{"formula": "TaOBr3", "sg": "P21/m", "case": "temperature: 300", "xc": "self-consistent phonons (a learned potential corrected by r²SCAN+rVV10, on DFT's structure as the potential relaxed it when warm)", "lowest static frequency in the superlattice at 300 K by SCPH in a potential corrected to r2SCAN [cm⁻¹]": 13, "static frequency of the softest mode that doubles the cell at 300 K by SCPH in a potential corrected to r2SCAN [cm⁻¹]": 13, "static frequency of the lowest optical mode at Γ at 300 K by SCPH in a potential corrected to r2SCAN [cm⁻¹]": 24, "anharmonicity σ, with zero-point motion, at 300 K by SCPH in a potential corrected to r2SCAN": 0.26, "vibrational free energy at 300 K by SCPH in a potential corrected to r2SCAN [meV per atom]": -36.0, "vibrational entropy at 300 K by SCPH in a potential corrected to r2SCAN [J/(mol K)]": 196.5}
{"formula": "barite-type BaSeO₄", "case": "temperature: 300", "experiment": "standard entropy = 42 cal/(mol K) (298 K)", "xc": "self-consistent phonons (a learned potential corrected by r²SCAN, on DFT's structure as the potential relaxed it when warm)", "lowest static frequency in the superlattice at 300 K by SCPH in a potential corrected to r2SCAN [cm⁻¹]": 29, "static frequency of the softest mode that doubles the cell at 300 K by SCPH in a potential corrected to r2SCAN [cm⁻¹]": 29, "static frequency of the lowest optical mode at Γ at 300 K by SCPH in a potential corrected to r2SCAN [cm⁻¹]": 30, "anharmonicity σ, with zero-point motion, at 300 K by SCPH in a potential corrected to r2SCAN": 0.25, "vibrational free energy at 300 K by SCPH in a potential corrected to r2SCAN [meV per atom]": 25.1, "vibrational entropy at 300 K by SCPH in a potential corrected to r2SCAN [J/(mol K)]": 150.6}